Simulation summary

Within r2SCAN shifted to the HSE06 gap, monoclinic Sr₂SnO(PO₄)₂ (C2/c) is found to have a refractive index extrapolated to infinite wavelength of 1.71, a high-frequency relative permittivity of 2.93, an optical constant n at 589 nm of 1.73, a birefringence Δn at long wavelengths of 0.020, an optical anisotropy Δn (589 nm) of 0.021 and an Abbe no. of 66.
Within r2SCAN+U shifted to the HSE06 gap, triclinic Sr₃ZnCoO₆ (P1̄) is found to have a refractive index extrapolated to infinite wavelength of 2.13, a high-frequency relative permittivity of 4.52, an optical constant n at 589 nm of 2.24, a birefringence Δn at long wavelengths of 0.109, an optical anisotropy Δn (589 nm) of 0.143 and an Abbe no. of 11.